ScZrAu2 [P4/mmm] | r2SCAN meta-GGA | CIELAB lightness L*: 69 | a*: 11 | b* value: 13 | C* (CIELAB color): 17
Tl2PtCl6 (100) grown on monoclinic ZrO2 (11-1) | r2SCAN+rVV10 with HSE06 band edges | valence band discontinuity ΔEv (positive if higher in Tl2PtCl6): 1.06 eV | conduction band discontinuity ΔEc (positive if higher in Tl2PtCl6): -1.58 eV